Simulation summary

r²SCAN predicts that CoRhSi [P4/nmm, No. 129] has a nearest neighbours (Rh–Si) of 2.35 Å and a nearest neighbours (Co–Si) of 2.37 Å.